{"compound": "cubic TlNaRb2F6", "space_group": "Fm-3m", "method": "r²SCAN", "unit cell volume [Å³]": 680.0, "number of atoms in the cell": 40, "volume per atom [Å³]": 17.00}
{"compound": "monoclinic Co3Li2F8", "space_group": "C2/m", "method": "r2SCAN+U", "unit cell volume [Å³]": 299.3, "number of atoms in the cell": 26}
{"compound": "tetragonal ScYSb", "space_group": "P4/nmm", "method": "r²SCAN", "unit cell volume (6 atoms) [Å³]": 154.2}
{"compound": "tetragonal AlNi6Si", "space_group": "P4/mmm", "method": "r²SCAN", "unit cell volume (8 atoms) [Å³]": 85.44, "volume per atom [Å³]": 10.68}
{"compound": "hexagonal VAs", "space_group": "P63/mmc", "method": "r2SCAN+rVV10", "unit cell volume (Z = 2) [Å³]": 64.60}
{"compound": "trigonal ZnMnBaF6", "space_group": "P312", "method": "PBEsol+U", "unit cell volume (Z = 1) [Å³]": 142.9}
{"compound": "wurtzite GaAs", "method": "PET-MAD-S 1.6 (machine-learned potential)", "unit cell volume (4 atoms) [Å³]": 91.35, "volume per atom [Å³]": 22.84}
{"compound": "CsYIn2I6", "space_group": "R3", "method": "PBEsol", "unit cell volume (hexagonal axes, 30 atoms) [Å³]": 1401}